Compound & Space group & Theory & Result \\
\hline
C11H15ClN4 & P21, No. 4 & r2SCAN+rVV10 & mean Bader charge on carbon atoms 0.42 e; mean Bader charge on hydrogen atoms 0.10 e; mean Bader charge on nitrogen atoms -1.34 e; mean Bader charge on chlorine atoms -0.79 e \\
MgCrP2O7 & C2, No. 5 & r2SCAN+U & mean Bader charge on magnesium atoms 1.79 e; mean Bader charge on chromium atoms 1.55 e; mean Bader charge on phosphorus atoms 3.90 e; mean Bader charge on oxygen atoms -1.59 e \\
WFe4Ir & F-43m, No. 216 & r2SCAN & mean Bader charge on tungsten atoms 0.68 e; mean Bader charge on iron atoms 0.08 e; mean Bader charge on iridium atoms -1.01 e \\
Cd5O4(OH)2 & P-3m1, No. 164 & r2SCAN+rVV10 & mean Bader charge on cadmium atoms 1.27 e; mean Bader charge on oxygen atoms -1.25 e; mean Bader charge on hydrogen atoms 0.56 e \\
TaO2Cl & Cmcm, No. 63 & r2SCAN+rVV10 & mean Bader charge on tantalum atoms 2.99 e; mean Bader charge on oxygen atoms -1.19 e; mean Bader charge on chlorine atoms -0.60 e \\
La3Cu2Zn & P4/mmm, No. 123 & r2SCAN & mean Bader charge on lanthanum atoms 1.18 e; mean Bader charge on copper atoms -1.22 e; mean Bader charge on zinc atoms -1.11 e \\
RbSrNpCl6 & P-31c & r2SCAN+U & mean Bader charge on rubidium atoms 0.89 e; mean Bader charge on strontium atoms 1.64 e; mean Bader charge on neptunium atoms 2.12 e; mean Bader charge on chlorine atoms -0.78 e \\
Y8Pd2Ag & C2/m, No. 12 & r2SCAN & mean Bader charge on yttrium atoms 1.06 e; mean Bader charge on palladium atoms -2.96 e; mean Bader charge on silver atoms -2.60 e \\
ordered GaSb0.5P0.5 & I-42d, No. 122 & r2SCAN & mean Bader charge on gallium atoms 0.64 e; mean Bader charge on antimony atoms -0.41 e; mean Bader charge on phosphorus atoms -0.88 e \\
LiAgSnCl6 & P-31c, No. 163 & r2SCAN & mean Bader charge on lithium atoms 0.91 e; mean Bader charge on silver atoms 0.69 e; mean Bader charge on tin atoms 2.13 e; mean Bader charge on chlorine atoms -0.62 e \\
SrPaF6 & Fm-3m, No. 225 & r2SCAN & mean Bader charge on strontium atoms 1.76 e; mean Bader charge on protactinium atoms 2.92 e; mean Bader charge on fluorine atoms -0.78 e \\
MnAu8In2 & Immm & r2SCAN & mean Bader charge on manganese atoms 1.09 e; mean Bader charge on gold atoms -0.35 e; mean Bader charge on indium atoms 0.86 e \\
Cu3OF5 & P-1 & r2SCAN & mean Bader charge on copper atoms 1.47 e; mean Bader charge on oxygen atoms -0.93 e; mean Bader charge on fluorine atoms -0.69 e \\
MnFeGa12 & Pm, No. 6 & r2SCAN & mean Bader charge on manganese atoms 0.20 e; mean Bader charge on iron atoms -0.20 e; mean Bader charge on gallium atoms 0.00 e \\
Eu2MgVO6 & C2/m, No. 12 & r2SCAN & mean Bader charge on europium atoms 1.91 e; mean Bader charge on magnesium atoms 1.75 e; mean Bader charge on vanadium atoms 2.36 e; mean Bader charge on oxygen atoms -1.32 e \\
SrIr6In12 & R-3m, No. 166 & r2SCAN & mean Bader charge on strontium atoms 1.46 e; mean Bader charge on iridium atoms -1.25 e; mean Bader charge on indium atoms 0.50 e \\
Eu(NO3)(OH)2 & P21, No. 4 & r2SCAN+rVV10 & mean Bader charge on europium atoms 2.19 e; mean Bader charge on nitrogen atoms 0.91 e; mean Bader charge on hydrogen atoms 0.60 e; mean Bader charge on oxygen atoms -0.86 e \\
CaRh4Sb12 & Im-3, No. 204 & r2SCAN & mean Bader charge on calcium atoms 1.41 e; mean Bader charge on rhodium atoms -0.61 e; mean Bader charge on antimony atoms 0.09 e \\
La6Sb3P2Se & C2/m, No. 12 & r2SCAN+rVV10 & mean Bader charge on lanthanum atoms 1.63 e; mean Bader charge on antimony atoms -1.60 e; mean Bader charge on phosphorus atoms -1.79 e; mean Bader charge on selenium atoms -1.40 e \\
Rb2ZnMnF6 & Fm-3m, No. 225 & r2SCAN+U & mean Bader charge on rubidium atoms 0.90 e; mean Bader charge on zinc atoms 1.51 e; mean Bader charge on manganese atoms 1.65 e; mean Bader charge on fluorine atoms -0.83 e \\
Rb2PuHCl6 & P-1 & r2SCAN+U & mean Bader charge on rubidium atoms 0.88 e; mean Bader charge on plutonium atoms 2.07 e; mean Bader charge on hydrogen atoms 0.44 e; mean Bader charge on chlorine atoms -0.71 e \\
Rh6ZnGa5 & Cmmm, No. 65 & r2SCAN & mean Bader charge on rhodium atoms -0.65 e; mean Bader charge on zinc atoms 0.53 e; mean Bader charge on gallium atoms 0.68 e \\
Pd2Cu2Au & C2/m & r2SCAN & mean Bader charge on palladium atoms -0.14 e; mean Bader charge on copper atoms 0.30 e; mean Bader charge on gold atoms -0.32 e \\
TlVF2 & R-3m, No. 166 & r2SCAN+U+rVV10 & mean Bader charge on thallium atoms 0.07 e; mean Bader charge on vanadium atoms 1.60 e; mean Bader charge on fluorine atoms -0.84 e \\
C12H14CoN4O6S2 & P21/c, No. 14 & r2SCAN+rVV10 & mean Bader charge on cobalt atoms 1.48 e; mean Bader charge on carbon atoms 0.34 e; mean Bader charge on oxygen atoms -1.05 e; mean Bader charge on nitrogen atoms -1.09 e; mean Bader charge on hydrogen atoms 0.34 e; mean Bader charge on sulfur atoms 0.13 e \\
KScGeCl6 & P-31c & r2SCAN+rVV10 & mean Bader charge on potassium atoms 0.87 e; mean Bader charge on scandium atoms 2.01 e; mean Bader charge on germanium atoms 1.21 e; mean Bader charge on chlorine atoms -0.68 e \\
RbK3Cu2P2 & Pm, No. 6 & r2SCAN+rVV10 & mean Bader charge on rubidium atoms 0.71 e; mean Bader charge on potassium atoms 0.74 e; mean Bader charge on copper atoms -0.11 e; mean Bader charge on phosphorus atoms -1.36 e \\
Ba4Sr5Ir & I4/mmm & r2SCAN & mean Bader charge on barium atoms 0.13 e; mean Bader charge on strontium atoms 0.53 e; mean Bader charge on iridium atoms -3.16 e \\
La2Y3Se4 & Immm, No. 71 & r2SCAN+rVV10 & mean Bader charge on lanthanum atoms 1.10 e; mean Bader charge on yttrium atoms 1.43 e; mean Bader charge on selenium atoms -1.63 e \\
Sc3Zr3FeTe2 & P-62m, No. 189 & r2SCAN & mean Bader charge on scandium atoms 1.31 e; mean Bader charge on zirconium atoms 0.65 e; mean Bader charge on iron atoms -2.39 e; mean Bader charge on tellurium atoms -1.75 e \\
TaReSi & Ima2 & r2SCAN & mean Bader charge on tantalum atoms 1.33 e; mean Bader charge on rhenium atoms -0.82 e; mean Bader charge on silicon atoms -0.51 e \\
BaAgO2 & Cmcm, No. 63 & r2SCAN & mean Bader charge on silver atoms 0.81 e; mean Bader charge on barium atoms 1.54 e; mean Bader charge on oxygen atoms -1.17 e \\